Simulation summary

compound & space group & functional & cell volume per atom [A^3/atom] \\
\hline
intermetallic LaFe2Ga2 & I4/mmm & DFT-HSE06 & 19.6 \\